DFT results

Q: What does r²SCAN give for Zr3Ti3Mo4Te3Se7S10 (No. 143)?
A: The total spin moment is 0.00 μB per formula unit.

Task: estimate the r²SCAN+U result for BaCoO2 (No. 152).
Answer: total spin moment 0.00 μB per formula unit

Task: estimate the PBEsol result for Mn4PtNi (No. 65) (remark: doubtful: a reported test of magnetic order or of stability may not show what is said of it).
Answer: total spin moment 0.28 μB per formula unit

Q: What does r²SCAN give for Fe12SiB5 (I422)?
A: The total spin moment is 27.42 μB per formula unit.

Q: What does r²SCAN give for MgMnOTe (No. 6)?
A: The total spin moment is 0.19 μB per formula unit.

Task: estimate the r²SCAN+rVV10 result for HgZn3Te4 (No. 26).
Answer: total spin moment 0.00 μB per formula unit

Task: estimate the r²SCAN+U result for Ba4Cu3ScO9 (No. 223).
Answer: total spin moment 0.11 μB per formula unit

Q: What does r²SCAN+rVV10 give for FeC7I2 (No. 3)?
A: The total spin moment is 0.00 μB per formula unit.

Q: What does PBEsol give for L12 FePd3?
A: The total spin moment is 4.31 μB per formula unit.

Task: estimate the r²SCAN+U result for CrO(SO4) (No. 15) (remark: the magnetic order is undecided).
Answer: total spin moment 0.00 μB per formula unit

Q: What does r²SCAN give for NiCO3 (R-3c) (remark: not the ground state)?
A: The total spin moment is 2.0 μB per formula unit.

Task: estimate the r²SCAN result for Co7Si16Sb (Fm-3m).
Answer: total spin moment 0.00 μB per formula unit

Q: What does HSE06 give for Au2SiO3 (No. 19)?
A: The total spin moment is 0.00 μB per formula unit.

Task: estimate the r²SCAN+rVV10 result for Bi3AsTe6 (No. 6).
Answer: total spin moment 0.00 μB per formula unit

Q: What does r²SCAN+rVV10 give for Pb4GeTeS4 (No. 160)?
A: The total spin moment is 0.00 μB per formula unit.

Q: What does r²SCAN give for MgSc2S4 (No. 63)?
A: The total spin moment is 0.00 μB per formula unit.

Q: What does r²SCAN give for Ti2AgN (No. 194)?
A: The total spin moment is 0.00 μB per formula unit.

Q: What does r²SCAN give for Sr3Ge2As4 (P2/m)?
A: The total spin moment is 0.00 μB per formula unit.

Task: estimate the r²SCAN+SOC result for τ-MnAl (P4/mmm) (remark: other calculations of this phase find no net moment).
Answer: total spin moment 2.72 μB per formula unit

Task: estimate the PBEsol result for LiCuSi (No. 62).
Answer: total spin moment 0.00 μB per formula unit

Task: estimate the r²SCAN result for Pb2AlUS6 (No. 14).
Answer: total spin moment 0.00 μB per formula unit

Q: What does PBEsol give for MnCo3Ni2 (Amm2) (remark: another spin order may be lower)?
A: The total spin moment is 4.08 μB per formula unit.

Q: What does BLYP give for CsCl-type TiNi?
A: The total spin moment is 0.00 μB per formula unit.

Q: What does MS2 give for MnPt6In (No. 123)?
A: The total spin moment is 4.25 μB per formula unit.

Q: What does r²SCAN+U+rVV10 give for CuMoO4 (No. 62)?
A: The total spin moment is 0.00 μB per formula unit.

Q: What does r²SCAN+U+rVV10 give for tetragonal BiCoO3?
A: The total spin moment is 0.00 μB per formula unit.

Task: estimate the r²SCAN result for Nb2FeNi3 (No. 194).
Answer: total spin moment 4.1 μB per formula unit

Task: estimate the r²SCAN+rVV10 result for LiNbN2 (No. 8).
Answer: total spin moment 0.00 μB per formula unit

Task: estimate the r²SCAN+rVV10 result for LaAl3Te6 (No. 189).
Answer: total spin moment 0.00 μB per formula unit

Q: What does r²SCAN give for ZnMn2Te4 (Fd-3m)?
A: The total spin moment is 8.00 μB per formula unit.

Q: What does r²SCAN give for Sc11Zn4In9 (Cmmm)?
A: The total spin moment is 0.00 μB per formula unit.

Q: What does PBEsol give for CaAl2P2 (P63/mmc)?
A: The total spin moment is 0.00 μB per formula unit.